DFT results

| formula | space group | system | method | electronic heat capacity coefficient γ [mJ/(mol K²)] |
|---|---|---|---|---|
| CuCo2Ti3 | #164 | - | PBEsol+DMFT | 27.354 |
| Ti3NbCo4 | R-3m | - | PBEsol+DMFT | 29.520 |
| Mo4WTa | #65 | -3% equibiaxial strain in (010) | PBEsol+DMFT | 7.338 |
| In2CoSc3 | #123 | (110) plane strained biaxially by +2.4%, remaining dimensions unchanged | PBEsol+DMFT | 15.420 |
| AlGa2Fe6 | #12 | - | PBEsol+DMFT | 234.81 |
| V3Ta2 | #69 | under 4 GPa pressure | PBEsol+DMFT | 19.415 |
| Pd2TeSe6 | #162 | - | PBEsol+DMFT | 11.313 |
| TaRu3Al2 | P4/mmm | (110) surface, 4.3 Å film | PBEsol+DMFT | 23.760 |